At the vdW-DF3-opt2 level, Na2Ti3O7 (P21/m) shows a conventional cell volume (Z = 2) of 290.2 Å³ and a volume per atom of 12.09 Å³.